Calculated properties

crystal & space group & method & cell volume [Å³] & number of formula units Z \\
\hline
lithia (Li$_2$O) & Fm$\bar{3}$m & PBEsol & 96.21 & 4 \\